First-principles data

At the r2SCAN+rVV10 level, Ca$_{5}$YTe$_{6}$ (calcium yttrium telluride) (C2/m) shows a CIE 1976 lightness of 51, an a* value of 0.00, a colour coordinate b* of -9 and a CIELAB chroma C* of 9.
At the DFT (r2SCAN) level, RuAsO$_{4}$ (I4$_{1}$md) shows a CIE 1976 lightness of 56, an a* value of 5, a colour coordinate b* of 4 and a CIELAB chroma C* of 7.
At the DFT (r2SCAN) level, PuSe (plutonium selenide) (R-3m) shows a CIE 1976 lightness of 66, an a* value of 10, a colour coordinate b* of 21 and a CIELAB chroma C* of 24.
At the DFT (r2SCAN) level, LaYRh$_{4}$Ge$_{4}$ (lanthanum yttrium rhodium germanide) (P4/mmm) shows a CIE 1976 lightness of 74, an a* value of 4, a colour coordinate b* of 2 and a CIELAB chroma C* of 4.
According to DFT (r2SCAN), intermetallic ScMgIn (P-62m) has a CIE 1976 lightness of 81, an a* value of 2, a colour coordinate b* of 4 and a CIELAB chroma C* of 4.
According to DFT (r2SCAN), In (Cmcm) has a CIE 1976 lightness of 96, an a* value of 0.00, a colour coordinate b* of 0.00 and a CIELAB chroma C* of 1.
At the DFT (r2SCAN) level, Ti3Rh2Zn (P-3m1) shows a CIE 1976 lightness of 75, an a* value of 5, a colour coordinate b* of 1 and a CIELAB chroma C* of 5.
At the DFT (r2SCAN) level, RaMgGe (radium magnesium germanide) (P4/nmm) shows a CIE 1976 lightness of 76, an a* value of 0.00, a colour coordinate b* of 1 and a CIELAB chroma C* of 1.